Computed values

melt-quenched amorphous SiO2–SrO–Al2O3 (55.1 mol% SiO2, 36.8 mol% SrO, 8.1 mol% Al2O3) by r2SCAN+rVV10 (remark: a learned potential made the glass) → electronic dielectric constant 2.58, static dielectric constant 8.90
amorphous Sn58Zn23In19 oxide by r2SCAN+rVV10 (remark: a learned potential made the glass) → electronic dielectric constant 4.27, static dielectric constant 14.7
melt-quenched amorphous Si0.83Zr0.17O1.56N0.3 by r2SCAN+rVV10 (remark: a learned potential made the glass) → electronic dielectric constant 2.76, static dielectric constant 6.25
amorphous In43Ga37Al13Zn7 oxide by r2SCAN+rVV10 (remark: a learned potential made the glass) → electronic dielectric constant 3.88, static dielectric constant 13.6
melt-quenched amorphous SiO1.33N0.44 by r2SCAN+rVV10 (remark: a learned potential made the glass; the cells have voids) → electronic dielectric constant 2.53, static dielectric constant 4.73
melt-quenched amorphous Ta2O5–TeO2 (18.3 mol% Ta2O5, 81.7 mol% TeO2) by r2SCAN+rVV10 (remark: a learned potential made the glass) → electronic dielectric constant 4.56, static dielectric constant 25.0
amorphous Hf59Al29Zr12 oxide by r2SCAN+rVV10 (remark: a learned potential made the glass) → electronic dielectric constant 4.07, static dielectric constant 17.7
amorphous Al42Te58 oxide by r2SCAN+rVV10 (remark: a learned potential made the glass) → electronic dielectric constant 3.73, static dielectric constant 12.7
melt-quenched amorphous HfO2–SiO2 (64 mol% HfO2, 36 mol% SiO2) by r2SCAN+rVV10 (remark: a learned potential made the glass) → electronic dielectric constant 3.53, static dielectric constant 13.0
melt-quenched amorphous Si0.81Ba0.19O0.3N1.01 by r2SCAN+rVV10 (remark: a learned potential made the glass) → electronic dielectric constant 3.73, static dielectric constant 10.2
melt-quenched amorphous Ge21As22Se51S6 (at.%) by r2SCAN+rVV10 (remark: a learned potential made the glass) → electronic dielectric constant 7.62, static dielectric constant 11.7
melt-quenched amorphous SnO2–ZnO–WO3 (77 mol% SnO2, 13 mol% ZnO, 10 mol% WO3) by r2SCAN+rVV10 (remark: a learned potential made the glass) → electronic dielectric constant 4.24, static dielectric constant 14.5